Simulation summary

Formula & Space group & Case & Functional & Remark & Formation energy from the elements [eV/atom] \\
\hline
Ge2SiS6 & R-3m & - & r²SCAN+rVV10 & - & -0.40 \\
Ba5Bi3O & Pnma & - & DFT-r2SCAN & - & -1.52 \\
francisite (BiCu3O2(SeO3)2Cl) & - & - & r²SCAN+U+rVV10, corrected for spin-orbit coupling & - & -0.97 \\
PtPd2Al & I4/mcm & - & rVV10+SOC & doubtful: it includes the strain energy of another functional's geometry & -0.59 \\
Sc2CrSi2 & C2/m & - & DFT-r2SCAN & - & -0.66 \\
Ti3Mn2Pd & P4/mmm & - & DFT-r2SCAN & - & -0.32 \\
Sr2ScNbO6 & C2/m & - & WC & doubtful: it includes the strain energy of another functional's geometry & -3.23 \\
zirconium phosphite & P-3 & - & r²SCAN+rVV10 & - & -2.33 \\
KHg(OCN)3 & P21/c & - & r²SCAN+rVV10 & - & -0.65 \\
DyTaB4 & P6/mmm & - & DFT-r2SCAN & - & -0.82 \\
Ba2MgB2S6 & C2/m & - & PET-MAD-S 1.6 (machine-learned potential) & - & -1.52 \\
Cu12Mo3O16(SO4)5 & Pm & - & DFT-r2SCAN & - & -1.28 \\
Rb3As2Br6Cl3 & P-3m1 & - & r²SCAN+rVV10 & - & -1.30 \\
CaHfTiIr2 & I-4m2 & - & DFT-r2SCAN & - & -0.79 \\
olivine-type Mn2SnSe4 & - & - & r²SCAN+rVV10 & - & -0.69 \\
Ag1.25Cu0.75CdSiS4 & Pmn21 & random-alloy phase & DFT-r2SCAN & - & -0.59 \\
ordered Ba0.5Sr0.5Ni3 & R-3m & (1+1) SL & DFT-PBEsol & - & -0.02 \\
rhenium triboride & R-3m & - & DFT-PBEsol & - & -0.12 \\
PaHSeCl & R3m & - & r²SCAN+rVV10 & - & -1.49 \\
Nb2V3Si4 & P21/c & - & DFT-r2SCAN & - & -0.65 \\
BaAu9Sb2 & R-3m & - & DFT-r2SCAN & - & -0.19 \\
Li2FeTeO6 & P1 & - & r²SCAN+U & - & -1.57 \\
CsZnInAs2 & C2/m & - & r²SCAN+rVV10 & - & -0.49 \\
LaMn2GeN & Cmcm & - & DFT-r2SCAN & - & -0.89 \\